Simulation summary

r2SCAN-L predicts that chromium-site niobium (NbCr) in Cu3Au-type CrPt₃ (1/8 substitution) (remark: doubtful: it includes the strain energy of another functional's geometry) has a ΔE_sub of -1.87 eV.

TM gives gallium-site tin (SnGa) (site 2 of 7) in InGa₇P₅As₃ (space group Pm, monoclinic) (1/28 substitution) (remark: doubtful: it includes the strain energy of another functional's geometry) a ΔE_sub of 1.43 eV.

HSE predicts that nitrogen-site carbon (CN) (next to 2 Hf, 1 Nb and 3 Zr) in HfZr₂NbN₄ (space group P2/m, monoclinic) (1/16 substitution) has a ΔE_sub of 1.15 eV.

GGA-PBEsol predicts that niobium-site scandium (ScNb) in L12 NbIr₃ (1/8 substitution) has a ΔE_sub of -0.44 eV.

PET-OMat-S+D3(BJ) (machine-learned potential) predicts that cadmium-site mercury (HgCd) (site 1 of 3) in Cd₃ZnTe₄ (space group Pm, monoclinic) (1/12 substitution) has a ΔE_sub of 0.56 eV.

AM05 gives oxygen-site hydrogen (HO) in reidite (ZrSiO₄) (space group I4₁/a, tetragonal) (1/16 substitution) (remark: doubtful: it includes the strain energy of another functional's geometry) a ΔE_sub of 5.92 eV.

r2SCAN+rVV10 predicts that aluminum-site sodium (NaAl) (site 2 of 3) in FeAl₆ (space group Cmcm, orthorhombic) (1/24 substitution) has a ΔE_sub of 1.49 eV.

GGA-PBEsol predicts that strontium-site silver (AgSr) (6-fold site) in Sr₃SiO₅ (space group P4/ncc, tetragonal) (1/12 substitution) has a ΔE_sub of 6.37 eV.

GGA-PBEsol predicts that arsenic-site bismuth (BiAs) in CuGa₃As₂Te₂ (space group P4̄m2, tetragonal) (1/8 substitution) has a ΔE_sub of 0.87 eV.